{"compound": "InNbO₄", "space_group": "P2/c, #13", "system": "(010) face, top layer 2 O, then In, from the bulk band edges", "method": "HSE06", "E_vac − E_VBM [eV]": 7.92}
{"compound": "Ag₂BePbSeTe₃", "space_group": "P1, #1", "method": "PBEsol", "lowest optical-branch frequency at the BZ center (negative for an imaginary mode) [cm^-1]": 30.90}